Computed values

| formula | space group | theory | lowest optical phonon frequency at Γ (imaginary shown as negative) [cm-1] |
|---|---|---|---|
| AlBAsSb | Pmm2 | PET-OMat-S (machine-learned potential) | 96.19 |